Calculated properties

Compound & Symmetry & System & Method & Remark & Result \\
\hline
lanthanum tungsten nitride (LaWN$_3$) & Pm, No. 6 & - & DFT-PBEsol & - & density of electronic states g(E) within roughly 0.2 eV on either side of the Fermi level 0.034 states/eV per atom \\
Ca$_2$GeSe$_4$ & Pnma, No. 62 & - & r²SCAN+SOC & - & spin-orbit-induced spin splitting in the valence band 0.00 meV; k-linear spin-splitting coefficient of the valence band 0.00 eV Å; conduction-electron spin splitting 0.00 meV; spin-splitting strength α in the conduction band 0.00 eV Å \\
jadarite NaLiHSiB$_3$O$_8$ & - & - & DFT-r2SCAN & - & average partial charge on sodium by Bader partitioning 0.90 e; average partial charge on lithium by Bader partitioning 0.90 e; average partial charge on hydrogen by Bader partitioning 0.61 e; average partial charge on silicon by Bader partitioning 3.33 e; average partial charge on boron by Bader partitioning 2.44 e; average partial charge on oxygen by Bader partitioning -1.63 e \\
C12H28B10Si2 & C2/m & - & r²SCAN+rVV10 shifted to the HSE06 gap & - & static index of refraction (electronic only) 1.70; clamped-ion dielectric permittivity ε(∞) 2.88; RI at 589 nm 1.73; double refraction at long wavelengths 0.205; Δn at 589 nm 0.235; Abbe's number 33 \\
RbMgZnCl5 & C2/c & - & DFT-HSE06 & - & calculated E$_g$^dir 5.99 eV; calculated SOC-corrected band gap 5.97 eV \\
MgTl$_2$Yb & Fm-3m, No. 225 & - & DFT-r2SCAN & - & CIELAB lightness L* 90; a* (CIELAB colour) -3; CIELAB b* 19; CIELAB chroma C* 20 \\
W2FeIr9 & P4/mmm & - & r²SCAN+SOC & - & orbital contribution to the W magnetic moment with spins oriented along the a axis 0.001 μB; m$_L$(W) with spins along the c direction -0.006 μB \\
americium trichloride (AmCl$_3$) & P6$_3$/m, No. 176 & - & DFT-r2SCAN & - & m*$_{DOS}$ (electrons) 19 m₀; effective DOS N$_c$ (T = 300 K) 2e+21 cm⁻³; energy offset of the next same-spin conduction band 0.00 eV; energy distance to the bottom of the conduction band of opposite spin 2.60 eV; m$_h$ 3.5 m₀; DOS effective mass m*$_{DOS}$ (holes) 2.2 m₀ \\
MnInCr2O6 & P1 & - & r²SCAN+U and HSE06 & signs depend on the cell's orientation & piezoelectric coefficient d$_{21}$ -0.5 pC/N; piezoelectric coefficient d$_{22}$ 0.8 pC/N; piezoelectric coefficient d$_{23}$ -0.7 pC/N; piezoelectric coefficient d$_{24}$ 0.3 pC/N; piezoelectric coefficient d$_{25}$ 1.2 pC/N; piezoelectric coefficient d$_{26}$ 4.4 pC/N \\
AgBr$_6$IrK$_2$ & R-3, No. 148 & - & r²SCAN+rVV10 & - & electron effective mass m* 0.67 m₀ \\
B$_7$GaTi$_4$ & Cmcm, No. 63 & - & DFT-r2SCAN & - & density ρ 4.91 g/cm³; energy above the convex hull of competing phases 66 meV per atom; cohesive energy 6.38 eV per atom; electronic DOS g(E$_F$) 0.16 per eV per atom \\
SrFe2Al10 & Cmcm & - & DFT-r2SCAN & - & calculated bandgap energy 0.00 eV \\
CoSSn & Pmn2$_1$, No. 31 & - & DFT-r2SCAN & has imaginary modes & largest imaginary phonon frequency -102 cm-1; maximum phonon frequency 373 cm-1 \\
BiO$_4$Os & Cmcm, No. 63 & double counting: following, kelvin: 600 & r²SCAN+DMFT at 600 K & - & smaller of the magnetic-ion shares of the valence and conduction band edge states in DMFT, taken as 0 when no gap exists or a wide band sets it 0.00 % \\
CuIn$_{11}$O$_{48}$W$_{12}$ & P1, No. 1 & - & DFT-HSE06 & the magnetic order is undecided & largest atom-resolved magnetic moment 0.40 μB; volume magnetization μ$_{0M}$ 0.00 T \\
Nb$_2$PdTa & Cmmm, No. 65 & - & DFT-r2SCAN & - & calculated SOC-corrected band gap 0.00 eV \\